Calculated properties

| compound | space group | case | functional | remark | result |
|---|---|---|---|---|---|
| 6H-Ba₃SmIr₂O₉ | - | - | r²SCAN | - | abs(m_s) on Ir (SOC, no 4f moments) 0.14 μB; net non-4f spin moment including spin–orbit interaction 0.77 μB per formula unit |
| orthorhombic AgAl₃ | #47 | same cell size and shape as NiAl₃ | MS2 | - | DOS within ~0.2 eV of E_F 0.318 states/eV per atom; average Fermi velocity 10.56 10⁵ m/s |
| hexagonal Cs₂W₃O₉(TeO₃) | #173 | - | PBE0 | - | incompressibility 51 GPa |
| orthorhombic TiBi₂ | #70 | Si as a dilute alloying solute | r²SCAN | it replaces Bi | solution energy at the solubility limit 2.18 eV; relaxation volume ΔV_rel -12.2 Å³ per solute atom |
| rhombohedral Cu₃Mg₂SbO₆ | #167 | - | r2SCAN + spin-orbit coupling | The undoped crystal's own electrons and holes change the coefficient by 10 μV/K or more up to 10¹⁸ per cm³ at 900 K, and the second set's often at heavier doping and lower temperature too. Those values hang on the gap, and on giving electrons and holes the same relaxation time. r2SCAN usually makes a gap too narrow. HSE06 gives these bands a gap of 2.50 eV | undoped conductivity σ divided by scattering time τ at 900 K 0.0024 ×10¹⁸ per Ω m s |
| Zr5Si3 | I4/mcm | - | r²SCAN | - | 11 component of the elastic stiffness tensor in Voigt notation 260 GPa; 12 component of the elastic stiffness tensor in Voigt notation 97.8 GPa; 13 component of the elastic stiffness tensor in Voigt notation 69.4 GPa; 33 component of the elastic stiffness tensor in Voigt notation 211 GPa; 44 component of the elastic stiffness tensor in Voigt notation 34.6 GPa; 66 component of the elastic stiffness tensor in Voigt notation 102 GPa |
| tetragonal BaMgRuIn₂ | #123 | - | r²SCAN | - | plasma frequency 2.99 eV; √⟨v_F²⟩ 4.81 ×10⁵ m/s; bulk resistivity × electron mean free path 29.9 ×10⁻¹⁶ Ω m² |
| tetragonal Sr₂RhAgN | #123 | - | r²SCAN | - | incompressibility 69 GPa |